Calculated properties

crystal, space group, method, E_f [eV per atom]
La₂Rh₃Si₅, "Ibam, no. 72", r2SCAN, -1.00